| formula | space group | functional | remark | total spin moment [μB per formula unit] |
|---|---|---|---|---|
| TlMnZrF7 | Cmcm | r2SCAN+U | the magnetic order is undecided | 0.00 |
| langasite-type catangasite | - | hybrid DFT (HSE06) | - | 0.00 |
| BaZn2 | Imma, #74 | DFT (r2SCAN) | - | 0.00 |
| Lu2NiP2 | P-4m2, #115 | DFT (r2SCAN) | - | 0.00 |
| Fe6GaGe | P4/mmm | DFT (PBEsol) | - | 11.09 |
| MnIn2S2Se2 | P1, #1 | DFT (PBEsol) | another spin order may be lower | 5.00 |
| Ag2Al2TeS3 | C2, #5 | DFT (r2SCAN) | - | 0.00 |
| RbMn2CrO6 | C2/m, #12 | DFT (r2SCAN) | the magnetic order is undecided | 3.0 |
| Rb2CdIn4As | P4mm, #99 | r2SCAN+rVV10 | - | 0.00 |
| La2Al2Sn3 | C2/m, #12 | DFT (r2SCAN) | - | 0.00 |
| CoIr2 | Pnma | DFT (r2SCAN) | - | 0.00 |
| NaMoO2 | R-3m, #166 | r2SCAN+rVV10 | - | 0.00 |
| NaC10 | Cmmm | r2SCAN+rVV10 | - | 0.00 |
| TaCo2As3 | Pn-3m, #224 | r2SCAN+rVV10 | - | 0.00 |
| PdCrS4 | P2/m, #10 | DFT (r2SCAN) | another spin order may be lower | 2.48 |
| Ce2Fe2O3S2 | I4/mmm, #139 | DFT (PBEsol) | - | 4.84 |
| EuGa2O(BO3)2 | C2, #5 | DFT (r2SCAN) | - | 7.00 |
| Na3Tl5Sb | P6_3/mcm, #193 | DFT (r2SCAN) | - | 0.00 |
| W2Re4Ir | Cmcm, #63 | DFT (r2SCAN) | - | 0.00 |
| Ti2Zn2Al | Cmmm, #65 | DFT (r2SCAN) | the magnetic order is undecided | 1.71 |
| Cr5Al2Si | I4/mcm, #140 | DFT (r2SCAN) | - | 0.00 |
| Sr5V6O18 | Pc, #7 | DFT (r2SCAN) | - | 0.00 |
| Sc12Cu5Bi | Immm | DFT (r2SCAN) | - | 1.22 |
| WMo6Be6B8 | P6_3/m, #176 | DFT (r2SCAN) | - | 0.00 |